WCu in P4/mmm / PBEsol / unit cell volume (Z = 1) 27.22 Å³ / volume per atom 13.61 Å³
In$_2$Al$_2$AsSb$_3$ in Pmm2 / PET-OMat-S (machine-learned potential) / unit cell volume 251.1 Å³ / number of formula units Z 1
TaNiP in P6$_3$/mmc / r2SCAN / unit cell volume 79.37 Å³ / number of formula units Z 2
ThScPd in Pnma / r2SCAN / unit cell volume 289.1 Å³ / number of atoms in the cell 12